Simulation summary

formula & symmetry & case & functional & electron work function [eV] & measured \\
\hline
Ti$_2$CrRh & P4/mmm, no. 123 & (210) face & r2SCAN & 3.69 & - \\
B2 RhAl & - & (211) face & PBEsol & 4.68 & - \\
CePdIn4 & Cmcm & (001) surface, ending in half a plane of In over In and CePdIn & r2SCAN & 4.06 & - \\
orthorhombic Ir₄ZnB₃ & #47 & (011) facet, Zn termination above Ir, B, Ir and B & r2SCAN & 4.73 & - \\
TaMn$_2$ & P6$_3$/mmc, no. 194 & (10-10) face, Mn termination above 2 Ta & r2SCAN & 4.19 & - \\
Zr$_6$Rh$_2$N & C2/m, no. 12 & (001) face, Zr termination above Rh & r2SCAN & 2.97 & - \\
Zr4MoGe3 & I4/mcm & (100) surface & r2SCAN & 3.77 & - \\
cubic Laves phase SrPd2 & Fd-3m & (111) surface, ending in Sr over 3 Pd & r2SCAN & 1.95 & - \\
LaTaGe & P4/nmm & (100) surface, 6.1 Å film & BEEF-vdW & 3.54 & - \\
ScZrIn & P63/mmc & (10-10) surface, 8.6 Å film & r2SCAN+D3(BJ)-ATM & 3.63 & - \\
BaSi$_2$ & I4$_1$/amd, no. 141 & (110) face & r2SCAN & 2.96 & - \\
delta-WN & P-6m2, no. 187 & (10-10) face, N termination above W & r2SCAN & 5.03 & WN (phase not stated): work function 5 eV \\
SrAu$_2$AgZn$_2$ & P-3m1, no. 164 & (10-10) face, film 15.4 angstroms in thickness & r2SCAN+SOC & 4.14 & - \\
Tb$_2$NCl$_2$ & P-3m1, no. 164 & (0001) face & r2SCAN+D4 & 4.36 & - \\
YScAu$_6$ & Pmm2, no. 25 & (010) face, a half layer of Au termination above YAu & r2SCAN & 4.30 & - \\
AcPb3 & Cmcm & (041) surface & r2SCAN & 3.76 & - \\